Computed values

Q: What does r²SCAN+rVV10 give for tetragonal Ir4BeZn2Ga in P4/mmm (partner: Cu(111), face: (0 0 1))?
A: The r2SCAN+rVV10 work of adhesion W_ad with Cu(111) is 4.25 J/m2.